First-principles data

* wurtzstannite HgCu2GeS4: r²SCAN (remark: signs depend on the cell's orientation) piezoelectric stress coefficient (e15) 0.26 C/m², piezoelectric stress coefficient (e24) 0.11 C/m², piezoelectric stress coefficient (e31) 0.21 C/m², piezoelectric stress coefficient (e32) 0.29 C/m², piezoelectric stress coefficient (e33) -0.37 C/m²
* AgZn3InS5 (P1): r²SCAN (remark: signs depend on the cell's orientation) piezoelectric stress coefficient (e31) 0.03 C/m², piezoelectric stress coefficient (e32) -0.01 C/m², piezoelectric stress coefficient (e33) -0.01 C/m², piezoelectric stress coefficient (e34) 0.01 C/m², piezoelectric stress coefficient (e35) -0.14 C/m², piezoelectric stress coefficient (e36) 0.00 C/m²
* Hg3ZnS4 (P-43m): r²SCAN+rVV10 and r²SCAN (remark: signs depend on the cell's orientation) piezoelectric stress coefficient (e14) 0.72 C/m²
* monoclinic titanium vanadium oxide TiV3O8 (Cc): r²SCAN+U and HSE06 (remark: signs depend on the cell's orientation) piezoelectric stress coefficient (e31) -0.21 C/m², piezoelectric stress coefficient (e32) -0.10 C/m², piezoelectric stress coefficient (e33) -0.31 C/m², piezoelectric stress coefficient (e35) -0.01 C/m²
* monoclinic manganese titanium vanadium selenide MnTiVSe4 (Cm): r²SCAN+U and PBEsol+U (remark: signs depend on the cell's orientation) piezoelectric stress coefficient (e11) -0.60 C/m², piezoelectric stress coefficient (e12) 0.06 C/m², piezoelectric stress coefficient (e13) 0.05 C/m², piezoelectric stress coefficient (e15) 0.22 C/m², piezoelectric stress coefficient (e24) -0.29 C/m², piezoelectric stress coefficient (e26) -0.26 C/m²
* monoclinic BeBaSiO4 (Cm): r²SCAN (remark: signs depend on the cell's orientation) piezoelectric stress coefficient (e31) 0.12 C/m², piezoelectric stress coefficient (e32) -0.10 C/m², piezoelectric stress coefficient (e33) 0.32 C/m², piezoelectric stress coefficient (e35) -0.29 C/m²
* monoclinic calcium hafnium oxide Ca4Hf4O11 (Pm): r²SCAN (remark: signs depend on the cell's orientation) piezoelectric stress coefficient (e11) -1.01 C/m², piezoelectric stress coefficient (e12) 0.07 C/m², piezoelectric stress coefficient (e13) -0.30 C/m², piezoelectric stress coefficient (e15) 0.06 C/m², piezoelectric stress coefficient (e24) -0.36 C/m², piezoelectric stress coefficient (e26) -0.09 C/m²
* triclinic Al2MgTeSe3 (P1): r²SCAN+rVV10 and r²SCAN (remark: signs depend on the cell's orientation) piezoelectric stress coefficient (e31) -0.01 C/m², piezoelectric stress coefficient (e32) 0.06 C/m², piezoelectric stress coefficient (e33) -0.03 C/m², piezoelectric stress coefficient (e34) 0.01 C/m², piezoelectric stress coefficient (e35) -0.04 C/m², piezoelectric stress coefficient (e36) 0.19 C/m²
* InNb3(PO4)6 (R3): r²SCAN (remark: signs depend on the cell's orientation) piezoelectric stress coefficient (e11) 0.04 C/m², piezoelectric stress coefficient (e14) -0.07 C/m², piezoelectric stress coefficient (e15) 0.08 C/m², piezoelectric stress coefficient (e22) 0.07 C/m², piezoelectric stress coefficient (e31) 0.19 C/m², piezoelectric stress coefficient (e33) 0.03 C/m²
* AuCN (P6mm): r²SCAN+rVV10 and r²SCAN (remark: signs depend on the cell's orientation) piezoelectric stress coefficient (e15) -0.05 C/m², piezoelectric stress coefficient (e31) -0.05 C/m², piezoelectric stress coefficient (e33) 0.92 C/m²
* trigonal calcium iridium phosphide CaIr2P2 (P3221): r²SCAN (remark: signs depend on the cell's orientation) piezoelectric stress coefficient (e11) 1.13 C/m², piezoelectric stress coefficient (e14) -0.65 C/m²
* rhombohedral calcium bismuth tin oxide CaBi2SnO6 (R3): r²SCAN (remark: signs depend on the cell's orientation) piezoelectric stress coefficient (e11) -1.19 C/m², piezoelectric stress coefficient (e14) -1.23 C/m², piezoelectric stress coefficient (e15) -2.26 C/m², piezoelectric stress coefficient (e22) -2.14 C/m², piezoelectric stress coefficient (e31) -2.72 C/m², piezoelectric stress coefficient (e33) -2.17 C/m²
* monoclinic CaP2N4 (Cc): r²SCAN (remark: signs depend on the cell's orientation) piezoelectric stress coefficient (e11) 1.21 C/m², piezoelectric stress coefficient (e12) -0.17 C/m², piezoelectric stress coefficient (e13) -0.26 C/m², piezoelectric stress coefficient (e15) -0.29 C/m², piezoelectric stress coefficient (e24) -0.64 C/m², piezoelectric stress coefficient (e26) -0.11 C/m²
* rhombohedral GeP2S6 (R3): r²SCAN+rVV10 and r²SCAN (remark: signs depend on the cell's orientation) piezoelectric stress coefficient (e11) 0.01 C/m², piezoelectric stress coefficient (e14) -0.04 C/m², piezoelectric stress coefficient (e15) 0.03 C/m², piezoelectric stress coefficient (e22) -0.28 C/m², piezoelectric stress coefficient (e31) -0.02 C/m², piezoelectric stress coefficient (e33) 0.05 C/m²
* monoclinic cadmium zinc selenide CdZn2Se3 (Cc): r²SCAN+rVV10 and r²SCAN (remark: signs depend on the cell's orientation) piezoelectric stress coefficient (e11) -0.10 C/m², piezoelectric stress coefficient (e12) 0.11 C/m², piezoelectric stress coefficient (e13) 0.00 C/m², piezoelectric stress coefficient (e15) -0.07 C/m², piezoelectric stress coefficient (e24) -0.07 C/m², piezoelectric stress coefficient (e26) 0.11 C/m²
* BaBr2F8 (I-4): r²SCAN (remark: signs depend on the cell's orientation) piezoelectric stress coefficient (e14) -0.18 C/m², piezoelectric stress coefficient (e15) -0.03 C/m², piezoelectric stress coefficient (e31) 0.13 C/m², piezoelectric stress coefficient (e36) -0.41 C/m²